With r2SCAN, we obtain for LuH2S2Cl [P21/m] a cell volume V of 217.7 Å³ and a number of atoms in the cell of 12.
With LDA, we obtain for Al4AsO3 [I4/mmm] a cell volume (16 atoms) of 206.7 Å³.
Calculations on hexagonal GaAgCa [P-6m2] with r2SCAN yield a unit-cell volume (3 atoms) of 66.63 Å³.
With r2SCAN+rVV10, we obtain for monoclinic BaSiP2O8 [C2/m] a volume of the unit cell (Z = 2) of 295.0 Å³.
Calculations on tetragonal Cr3Sr2As2O2 [I-4m2] with r2SCAN+rVV10 yield a volume of the conventional unit cell (Z = 2) of 299.6 Å³ and a volume per atom of 16.65 Å³.
Calculations on triclinic Nb2ScO6 [P-1] with r2SCAN yield a cell volume of 214.0 Å³ and a number of atoms in the cell of 18.
With LDA, we obtain for CdZn4SeTe4 [R3m] a unit cell volume (hexagonal axes, 30 atoms) of 821.2 Å³ and a volume per atom of 27.37 Å³.
With PBE, we obtain for orthorhombic WTa2Ge6 [C222] a volume of the unit cell of 290.0 Å³ and a number of atoms in the cell of 18.
Calculations on BaGe2 [R-3m] with PBEsol yield a cell volume V (hexagonal axes) of 257.8 Å³, a number of formula units Z of 3 and a volume per atom of 28.64 Å³.
With r2SCAN, we obtain for PtAuAg2 [R-3m] a cell volume (hexagonal axes, 12 atoms) of 200.2 Å³.
With GFN1-xTB (tight binding), we obtain for bct Sn [I4/mmm] a volume of the conventional unit cell (2 atoms) of 39.59 Å³.
Calculations on trigonal AgTiB [P-3m1] with GAM yield a conventional cell volume of 80.39 Å³ and a number of formula units Z of 2.
With PET-OMat-S (machine-learned potential), we obtain for cubic Ba4Te3S [Pm-3m] a unit cell volume of 336.9 Å³, a number of formula units Z of 1 and a volume per atom of 42.12 Å³.
Calculations on orthorhombic Si2N2O [Cmc21] with PET-OMat-S (machine-learned potential) yield a unit cell volume of 243.1 Å³ and a number of formula units Z of 4.
Calculations on triclinic Ag16Hg8Ge7ReO32 [P1] with r2SCAN yield a unit cell volume of 981.1 Å³ and a number of atoms in the cell of 64.
With HSE06, we obtain for monoclinic Ni5O6 [C2/m] a unit-cell volume (Z = 2) of 210.3 Å³ and a volume per atom of 9.560 Å³.
Calculations on La3Au2 [Fmmm] with MACE-MPA-0 (machine-learned potential) yield a unit cell volume (20 atoms) of 581.1 Å³ and a volume per atom of 29.05 Å³.
With PBEsol, we obtain for trigonal Cu4Mg2S3Se3 [P3m1] a unit cell volume of 241.4 Å³, a number of atoms in the cell of 12 and a volume per atom of 20.12 Å³.
Calculations on hexagonal CuNi6Ta [P-6m2] with PET-OMat-S (machine-learned potential) yield a cell volume (8 atoms) of 93.25 Å³ and a volume per atom of 11.66 Å³.
Calculations on hexagonal AgTi2N [P63/mmc] with r2SCAN yield a unit cell volume of 108.2 Å³, a number of formula units Z of 2 and a volume per atom of 13.53 Å³.
With r2SCAN+rVV10, we obtain for hcp Zn a cell volume of 28.16 Å³ and a number of atoms in the cell of 2.
With r2SCAN+SOC, we obtain for La3YO [Pm-3m] a volume of the unit cell (Z = 1) of 140.0 Å³.
With r2SCAN+rVV10, we obtain for trigonal SnK2As2S6 [P-3] a conventional cell volume of 277.4 Å³ and a number of formula units Z of 1.
Calculations on orthorhombic Mg3Ti5 [Cmmm] with rMS-RPBEl yield a unit-cell volume (Z = 2) of 301.6 Å³ and a volume per atom of 18.85 Å³.
With vdW-DF2, we obtain for tetragonal BSi2As [I-42d] a volume of the unit cell of 279.3 Å³ and a number of formula units Z of 4.
Calculations on CdTe with r2SCAN yield a unit-cell volume of 282.1 Å³, a number of atoms in the cell of 8 and a volume per atom of 35.26 Å³.
With r2SCAN+D4, we obtain for monoclinic C8H7NTe2 [P21] a cell volume (Z = 2) of 475.1 Å³.
With PET-OMat-S (machine-learned potential), we obtain for orthorhombic CuPt3Mo4 [Cmm2] a unit cell volume (16 atoms) of 240.4 Å³.
With r2SCAN+U, we obtain for monoclinic Ga2CoTeO6 [C2/c] a unit cell volume (Z = 4) of 482.8 Å³.
With optB88-vdW, we obtain for cubic GaRhLi2 [F-43m] a unit-cell volume (16 atoms) of 216.6 Å³ and a volume per atom of 13.54 Å³.
With PET-MAD-S 1.6 (machine-learned potential), we obtain for In2NSb [Cm] a unit cell volume (Z = 4) of 374.4 Å³ and a volume per atom of 23.40 Å³.
Calculations on tetragonal CdAgCa2 [P4/mmm] with r2SCAN yield a cell volume of 105.7 Å³ and a number of atoms in the cell of 4.